{"formula": "Hf2BSe", "sg": "R3m", "xc": "r2SCAN", "phonon-limited resistivity at 300 K [μΩ cm]": 35.8}
{"formula": "L12 Pd3La", "xc": "PBEsol", "phonon-limited resistivity at 300 K [μΩ cm]": 7.5}
{"formula": "PtRhHf", "sg": "Imm2", "case": "keeping the TaRhPt lattice", "xc": "r2SCAN", "phonon-limited resistivity at 300 K [μΩ cm]": 20.7}
{"formula": "SrIrGe3", "sg": "I4mm", "xc": "r2SCAN", "phonon-limited resistivity at 300 K [μΩ cm]": 28.0}
{"formula": "HfZr2N3", "sg": "Immm", "case": "keeping the Zr2NbN3 lattice", "xc": "PBEsol", "phonon-limited resistivity at 300 K [μΩ cm]": 10.7}
{"formula": "Al2IrRh", "sg": "Fm-3m", "xc": "PBEsol + spin-orbit coupling", "phonon-limited resistivity at 300 K [μΩ cm]": 6.4}
{"formula": "monoclinic MoO2", "sg": "P21/c", "experimental value": "resistivity = 200 μΩ cm (300 K)", "xc": "r2SCAN", "phonon-limited resistivity at 300 K [μΩ cm]": 37.0}
{"formula": "Al4MoTi3", "sg": "C2/m", "xc": "PBEsol", "phonon-limited resistivity at 300 K [μΩ cm]": 25.8}
{"formula": "GaHf2", "sg": "I4/mcm", "xc": "PBEsol + spin-orbit coupling", "phonon-limited resistivity at 300 K [μΩ cm]": 36.0}
{"formula": "Mg10N", "sg": "R-3m", "xc": "PBEsol", "phonon-limited resistivity at 300 K [μΩ cm]": 9.4}
{"formula": "Zr5CSb3", "sg": "P63/mcm", "xc": "r2SCAN", "phonon-limited resistivity at 300 K [μΩ cm]": 160.0}
{"formula": "MgSr5", "sg": "P-62m", "case": "keeping the Ca5Mg lattice", "xc": "PBEsol", "remark": "doubtful", "phonon-limited resistivity at 300 K [μΩ cm]": 87.8}
{"formula": "Ni3PtCa2", "sg": "R-3m", "xc": "PBEsol", "phonon-limited resistivity at 300 K [μΩ cm]": 22.3}
{"formula": "NiSc3C4", "sg": "Immm", "xc": "r2SCAN", "phonon-limited resistivity at 300 K [μΩ cm]": 35.0}
{"formula": "CuCa4", "sg": "C2/m", "xc": "r2SCAN", "phonon-limited resistivity at 300 K [μΩ cm]": 14.8}
{"formula": "Sn4Cu4Pr3", "sg": "Immm", "xc": "r2SCAN", "phonon-limited resistivity at 300 K [μΩ cm]": 25.8}